Calculated properties

We ran r2SCAN+rVV10 on interstitial Ag in Cd9Te7Se2 [Cmc21] and found that its ΔV on adding one Ag atom is 16.2 Å^3 and its ΔM_tot of the cell on adding one Ag atom is 0.00 μ_B.